Simulation summary

Within r²SCAN with HSE06 band edges, the Pt2Ge/H-terminated diamond(100) metal-semiconductor junction (remark: this method failed its lab check) is found to have an n-type Schottky barrier height of 4.92 eV and a p-type Schottky barrier height of 0.38 eV.
Fm-3m Ir(110) on C2/m Zn2V2O7(021) was studied in r²SCAN+rVV10 with HSE06 band edges (remark: this method failed a lab check: a barrier's change between two metals on one substrate), where its n-type Schottky barrier height equals 0.269 eV and its p-type Schottky barrier height equals 3.18 eV.
the Ti5Ge3/F-terminated diamond(110) metal-semiconductor junction was studied in r²SCAN with HSE06 band edges (remark: this method failed its lab check), where its n-type Schottky barrier height equals 2.93 eV and its p-type Schottky barrier height equals 2.36 eV.
Within r²SCAN+rVV10 with HSE06 band edges, Im-3m Na(110) on P42/mnm MgF2(110) (remark: this method failed a lab check: a barrier's change between two metals on one substrate) is found to have an n-type Schottky barrier height of 1.50 eV and a p-type Schottky barrier height of 8.13 eV.
Within r²SCAN with HSE06 band edges, the Nb/CdTe(001) metal-semiconductor junction (remark: this method failed a lab check: a barrier's change between two contacts on one III–V crystal; this method failed a lab check: a barrier's change between two nitrides or other such compounds on Si or Ge) is found to have an n-type Schottky barrier height of 0.449 eV and a p-type Schottky barrier height of 0.794 eV.
the rhombohedral Ni3Se2(01-12)/tetragonal SrO2(001) interface was studied in r²SCAN+rVV10 with HSE06 band edges (remark: this method failed a lab check: a barrier's change between two metals on one substrate), where its n-type Schottky barrier height equals 3.48 eV and its p-type Schottky barrier height equals 1.23 eV.
Within r²SCAN+rVV10 with HSE06 band edges, Pmmn CuTe(001) on Fm-3m CaF2(111) (remark: this method failed a lab check: a barrier's change between two metals on one substrate) is found to have an n-type Schottky barrier height of 4.83 eV and a p-type Schottky barrier height of 4.66 eV.
Os(0001) on SiO2(110) (rutile structure) was studied in r²SCAN+rVV10 with HSE06 band edges, where its n-type Schottky barrier height equals 4.00 eV.
the fcc Cu(100)/chalcopyrite AgInTe2(110) interface was studied in r²SCAN+rVV10 with HSE06 band edges (remark: this method failed a lab check: a barrier's change between two metals on one substrate), where its n-type Schottky barrier height equals 0.0257 eV and its p-type Schottky barrier height equals 0.771 eV.
Within r²SCAN with HSE06 band edges, the HfSi2/GaP(110) metal-semiconductor junction (remark: this method failed a lab check: a barrier's change between two contacts on one III–V crystal; this method failed a lab check: a barrier's change between two nitrides or other such compounds on Si or Ge) is found to have an n-type Schottky barrier height of 1.06 eV and a p-type Schottky barrier height of 1.18 eV.
Within r²SCAN+rVV10 with HSE06 band edges, the L10 NbIr(101)/monoclinic AlGa3N4(010) [wurtzite (11-20)] interface (remark: this method failed a lab check: a barrier's change between two metals on one substrate) is found to have an n-type Schottky barrier height of 1.45 eV and a p-type Schottky barrier height of 2.28 eV.
Within r²SCAN with HSE06 band edges, the YPb3/SiGe(110) metal-semiconductor junction (remark: this method failed its lab check) is found to have an n-type Schottky barrier height of 0.43 eV and a p-type Schottky barrier height of 0.61 eV.
RhSn on InP(001) was studied in r²SCAN with HSE06 band edges (remark: this method failed its lab check), where its n-type Schottky barrier height equals 0.33 eV and its p-type Schottky barrier height equals 1.01 eV.
Within r²SCAN+rVV10 with HSE06 band edges, monolayer WS2 on Tl(10-10) (remark: this method failed a lab check: a barrier's change between two contacts, against spectra) is found to have an n-type Schottky barrier height of 0.328 eV and a p-type Schottky barrier height of 1.74 eV.
Pt_Ti at the C54-TiSi2(111)/Si(001) interface (areal density 1.12 × 10¹⁴ cm⁻²) was studied in HSE06 (remark: another sort of site lies lower; an idealized interface; the same calculation in r2SCAN failed its lab check), where its Schottky barrier height for electrons, φ_Bn equals 0.66 eV and its p-type Schottky barrier height equals 0.49 eV.
amorphous B2Si2O7 on 4H-SiC was studied in r²SCAN with hybrid band edges (remark: a learned potential made the glass; this method failed a lab check: barrier for electrons), where its conduction band offset (B2Si2O7 relative to 4H-SiC) equals 3.81 eV.
Within r²SCAN+rVV10 with HSE06 band edges, monolayer SnS on Pt(100) (remark: the sheet didn't stay whole; this method failed a lab check: a barrier's change between two contacts, against spectra) is found to have an n-type Schottky barrier height of 0.956 eV and a p-type Schottky barrier height of 1.18 eV.
Within r²SCAN+rVV10 with HSE06 band edges, P63/mmc NiSb(10-10) on Cm ScAl3N4(010) [wurtzite (11-20)] (remark: this method failed a lab check: a barrier's change between two metals on one substrate) is found to have an n-type Schottky barrier height of 2.70 eV and a p-type Schottky barrier height of 2.34 eV.
TiSi on Ga2AsSb(110) was studied in r²SCAN with HSE06 band edges (remark: this method failed a lab check: a barrier's change between two contacts on one III–V crystal; this method failed a lab check: a barrier's change between two nitrides or other such compounds on Si or Ge), where its n-type Schottky barrier height equals 0.06 eV and its p-type Schottky barrier height equals 0.35 eV.
Within r²SCAN with HSE06 band edges, the TiGa3/Ge(111) metal-semiconductor junction (remark: this method failed its lab check) is found to have an n-type Schottky barrier height of 0.67 eV and a p-type Schottky barrier height of -0.02 eV.
PdGe on Ga2AsSb(001) was studied in r²SCAN with HSE06 band edges (remark: this method failed a lab check: a barrier's change between two contacts on one III–V crystal; this method failed a lab check: a barrier's change between two nitrides or other such compounds on Si or Ge), where its n-type Schottky barrier height equals 0.22 eV and its p-type Schottky barrier height equals 0.19 eV.
Zn(10-10)/α-In2Se3 monolayer (tetrahedral In down) was studied in r²SCAN+rVV10 with HSE06 band edges (remark: this method failed a lab check: a barrier's change between two contacts, against spectra), where its n-type Schottky barrier height equals 0.226 eV and its p-type Schottky barrier height equals 1.311 eV.
Within r²SCAN+rVV10 with HSE06 band edges, Pbcn W2C(010) on Fd-3m Si(110) (remark: this method failed a lab check: a barrier's change between two metals on one substrate) is found to have an n-type Schottky barrier height of 0.759 eV and a p-type Schottky barrier height of 0.357 eV.
the Zr/AlGaAs2(110) metal-semiconductor junction was studied in r²SCAN with HSE06 band edges (remark: this method failed a lab check: a barrier's change between two contacts on one III–V crystal; this method failed a lab check: a barrier's change between two nitrides or other such compounds on Si or Ge), where its n-type Schottky barrier height equals 0.71 eV and its p-type Schottky barrier height equals 1.03 eV.